Computed values

* rhombohedral NaLi2MoF6 [No. 148], [0001] axis strained uniaxially by +1.5%: LC-ωPBE softest optical mode frequency at q = 0 (negative if unstable) 108.0 1/cm
* tetragonal Ra2PdO4 [No. 139]: r2SCAN meta-GGA EFG tensor eigenvalue Vzz for Ra -0.20 ×10²¹ V/m², Ra quadrupolar asymmetry parameter ηQ 0.00
* rhombohedral Li2HfI6 [No. 148]: r²SCAN+rVV10 average net Bader charge per Li atom 0.90 e, average net Bader charge per Hf atom 2.10 e, average net Bader charge per I atom -0.65 e
* tetragonal SrS2(112)/cubic Y3Al5O12(110): r²SCAN+rVV10 minimum interfacial distance 2.27 angstrom
* 2D heterostructure PtTeSe/WS2: HSE06 with r²SCAN's spin-orbit shift theoretical bandgap of WS2 2.04 eV, theoretical bandgap of PtTeSe 1.13 eV
* tetragonal Tl2SnSe5 [No. 140]: r²SCAN+rVV10 crystal density 6.98 g/cm3, formation energy with respect to competing phases 22 meV per atom, atomisation energy per atom 3.05 eV atom⁻¹
* cubic Nb3Au [No. 223]: SCAN theoretical electronic band gap 0.0 eV; vs expt.: band gap = 0 eV (A15, a metal, no gap)
* rhombohedral BiMn4Se8 [No. 166]: r²SCAN+rVV10 Se 4p-band center vs. EF (occupied states) -3.20 eV
* scheelite CaWO4, +3% biaxial strain parallel to (100): HSE06+BSE binding energy Eb of the lowest-energy direct exciton 1.445 eV, E_opt (first bright exciton) 4.448 eV, refractive index n at 589 nm with electron-hole interaction 2.038; vs expt.: unstrained CaWO4 (tetragonal, I41/a): refractive index = 1.92 (anisotropic)
* monoclinic SnGeO3 [No. 14], two-dimensional structure, 1-layer slab: DFT-LDA surface ionization potential 6.0 eV
* trigonal TlU(AsO4)2 [No. 164]: r²SCAN+U formation energy from the elements -2.0 eV atom⁻¹
* tetragonal LiAgIn2Te4 [No. 121]: r²SCAN + SOC valence-band spin-orbit splitting ΔSO 0.68 eV, energy separation of the spin-split valence bands 0.00 meV, valence-band spin-splitting coefficient α 0.20 eV Å, spin-orbit-induced spin splitting in the conduction band 0.00 meV, spin-splitting coefficient α for conduction electrons 0.21 eV Å
* trigonal PtTe2 [No. 164], -2.4% (0001) biaxial strain, out-of-plane dimension fixed: HSE06 hybrid DFT softest optical mode frequency at q = 0 (negative if unstable) 120.8 1/cm
* film of rhombohedral NaHF2(01-12) on InSe(0001) [P6_3/mmc]: r²SCAN+rVV10 with HSE06 band edges hole barrier from NaHF2 into InSe -4.21 eV, electron barrier from InSe into NaHF2 4.08 eV
* tetragonal MgHfZrCu [No. 99]: r2SCAN meta-GGA (remark: metallic, and in good metals electrons carry most of the heat) B/G 1.59, longitudinal wave velocity 4.45 km s⁻¹, sound velocity vT (shear mode) 2.60 km s⁻¹, mean sound velocity vm 2.89 km s⁻¹, TD 318 K, minimum lattice thermal conductivity 0.74 W/mK
* orthorhombic V2MoO8 [No. 35]: r²SCAN and r²SCAN+rVV10 (remark: has imaginary modes) electronic part of the relative permittivity (εel) 5.85, index of refraction 2.42, double refraction 0.677, normal-incidence reflectivity from ε∞ 0.172, electronic polarizability 20.9 Å³ per formula unit, highest polar LO phonon frequency 1070 1/cm
* TlNiMnSe3 [P21/m]: r2SCAN meta-GGA magnitude of the spin contribution to the nickel magnetic moment in the presence of SOC 0.98 Bohr magnetons, magnitude of the spin contribution to the manganese magnetic moment in the presence of SOC 3.75 Bohr magnetons, magnitude of the spin contribution to the selenium magnetic moment in the presence of SOC 0.15 Bohr magnetons, total spin magnetization with SOC 2.31 μB per formula unit
* ScMn6Sn2Ge4 [P6/mmm]: r2SCAN meta-GGA formation energy from the elements -0.2 eV atom⁻¹
* amorphous Sn0.56In0.44O1.78: r²SCAN+rVV10 (remark: a learned potential made the glass; this method failed its lab check; its conductivities tend to be low) thermal conductivity at 300 K from Allen-Feldman theory 0.796 W/mK, α(300 K) 0.323 mm²/s
* tetragonal La3YAl4 [No. 123]: r2SCAN meta-GGA average Bader volume of La 25.4 Å³, average Bader volume of Y 17.8 Å³, average Bader volume of Al 29.7 Å³
* trigonal Ti2Rh3Al [No. 164]: r2SCAN meta-GGA EFG tensor eigenvalue Vzz for Al -0.29 ×10²¹ V/m², Al quadrupolar asymmetry parameter ηQ 0.00, modulus of the aluminum nuclear quadrupole coupling e²Qq/h 1.01 MHz, highest NQR transition frequency for Al 0.304 MHz
* 2D heterostructure CF/WTe2: r²SCAN+rVV10 binding energy Eb 14.8 meV/Å^2, interlayer distance 3.28 angstrom, interfacial dipole shift 0.0559 eV
* triclinic C16H30CrO4P2 [No. 2]: r²SCAN+rVV10 hole effective mass at 19° from the c* axis 27 m_0
* GaB3N3As [R3m]: BEEF-vdW electronic DOS in a window of about ±0.2 eV centered on the Fermi energy 0.066 states/eV per atom